Within r2SCAN+rVV10, a (100) slab of indium(I) selenide (In2Se) [Pnnm, no. 58] (top layer In, then Se and In) is found to have a work function of 4.3 eV.
potassium hexafluorostannate (K2SnF6) [P-3m1, no. 164] was studied in r2SCAN, where its mean electron mass equals 0.71 m_e.